Simulation summary

| compound | space group | method | Frohlich parameter (hole) | electron Fröhlich coupling constant |
|---|---|---|---|---|
| stannite Cu2SiTe4Zn | I-42m | r²SCAN | 0.16 | 0.12 |